Calculations on SrSn₃S₄ in Pm with r2SCAN+rVV10 yield a mean Bader basin volume (Sr) of 18.7 Å³, a mean Bader basin volume (Sn) of 22.9 Å³ and a mean Bader basin volume (S) of 28.0 Å³.

Calculations on Ca₂YPd₂ in P4/mbm with r²SCAN yield a colour CIELAB (L*) of 76, a colour CIELAB (a*) of 4, a colour CIELAB (b*) of 6 and a colour CIELAB (C*) of 7.

With r2SCAN+rVV10, we obtain for P-3m1 Sb2Te(0001) on P63/m Si3N4(10-10) (remark: this method failed a lab check: work of separation) a work of separation of 1.07 J/m².

With r²SCAN, we obtain for Cu₂TiTe₃ in C2/m a formation energy of -0.5 eV per atom.

With r²SCAN, we obtain for TbCo6Ge6 in P6/mmm a states at the Fermi level of 0.23 per eV per atom.

With HSE, we obtain for ordered W₀.₅Mo₀.₅Al in Pm a computed band gap of 0.0 eV.

Calculations on Pt₂ZnGa₂ in P3̄m1 with r2SCAN+SOC yield a density of states within about 0.4 eV of the Fermi level of 0.290 states/eV per atom.

Calculations on CsFeF₆ in R3̄m with MACE-MPA-0+D3(BJ) (machine-learned potential) (remark: doubtful: it relaxed to a cell whose proportions differ from the given one's by over 8%) yield a lowest optical phonon at the zone centre (negative if imaginary) of -40.05 cm⁻¹.

Calculations on Ca₂Pt₄CuGe₃ in P4̄m2 with r²SCAN yield a mean Bader charge (Ca) of 1.46 e, a mean Bader charge (Pt) of -1.02 e, a mean Bader charge (Cu) of 0.17 e and a mean Bader charge (Ge) of 0.33 e.

With r2SCAN+rVV10, we obtain for Fr4IBr3 in Cmmm an electron density of states mass of 0.33 m_e, an effective density of conduction states at 300 K of 4.8e+18 per cm³, a distance to the next conduction band of 0.82 eV, a hole mass of 4.2 m_e, a hole density of states mass of 6.4 m_e and an effective density of valence states at 300 K of 4.1e+20 per cm³.

With HSE, we obtain for YCmSe3 in Cmcm a computed least direct gap of 1.20 eV and a computed band gap with spin-orbit coupling of 1.14 eV.

With r2SCAN, with independent particles, we obtain for Ni3Sn-type lanthanum trialuminide in P6₃/mmc a film's extinction coefficient k at 193 nm of 2.49, a film's refractive index n at 193 nm of 0.67 and a thickness for an optical density of 3 at 193 nm of 46 nm.

Calculations on TbMn₆Sn₆ in P6/mmm with r²SCAN yield a sizes of spin moments without 4f moments (with spin-orbit coupling, Tb) of 0.23 μB, a sizes of spin moments without 4f moments (with spin-orbit coupling, Mn) of 3.73 μB and a net spin moment without 4f moments (with spin-orbit coupling) of 20.64 μB per formula unit.

Calculations on AuAlS2 in P63/mmc with r²SCAN yield a highest phonon frequency of 504 cm-1, a mean phonon frequency of 242 cm-1, a Debye temperature of the mean phonon frequency of 465 K, a widest phonon gap of 0 cm-1, a zero point energy of 45.1 meV/atom and an isochoric specific heat at 298 K of 0.302 J/(g K).

Calculations on TlCuF₃ in I4/mcm with HSE yield a computed band gap of 3.7 eV.

With r²SCAN, we obtain for Sc₅ZrNi₆ in Cmmm a mean Bader basin volume (Sc) of 10.9 Å³, a mean Bader basin volume (Zr) of 14.2 Å³ and a mean Bader basin volume (Ni) of 20.1 Å³.

Calculations on moganite (silica) with an optimally tuned hybrid (PBE-based) yield a computed excess of the least direct gap over the band gap, by the optimally tuned hybrid of 0.19 eV, a tuned share of exact exchange at short range of 39.2 % and a spread of the Wannier function that it's tuned on of 1.31 Å².

Calculations on Cs₂RuBr₂Cl₄ in I4/mmm with r2SCAN with spin–orbit coupling yield an orbital moments (spins along a, Ru) of 0.114 μB and an orbital moments (spins along a, Br) of 0.000 μB.

Calculations on HfSnTe₄ in Cmc2₁ with perturbation theory (r2SCAN) yield an electronic permittivity, as AMSET was given it of 12.7.

With r2SCAN+rVV10, we obtain for Pm3̄m ScPt₃ (100) on a P6₃mc BeO (101̄0) substrate (remark: this method failed a lab check: work of separation) a work of separation of 1.44 J/m².

Calculations on CsTlSc2Br8 in R-3 with r2SCAN+rVV10 shifted to the HSE06 gap yield a refractive index at long wavelengths of 1.83, an electronic permittivity of 3.34, a refractive index at 589 nm of 1.88, a birefringence at long wavelengths of 0.005, a birefringence at 589 nm of 0.006 and a Abbe number of 23.

With r²SCAN, we obtain for Pt_Ir in MoIr₃ in P6₃/mmc (1 in 18) a density of states within about 0.4 eV of the Fermi level of 0.641 states/eV per atom.

Calculations on Y₃SnC in Pm3̄m with r2SCAN+rVV10 yield a volume of 23 Å³ per atom.

Calculations on Rb₂KBi in P6₃/mmc with r2SCAN+rVV10 yield a quadrupole coupling size (K) of 5.07 MHz, a highest NQR line (K) of 2.53 MHz, a field gradient Vzz (Bi) of 6.77 ×10²¹ V/m², a field gradient's asymmetry (Bi) of 0.00, a quadrupole coupling size (Bi) of 69.0 MHz and a highest NQR line (Bi) of 11.5 MHz.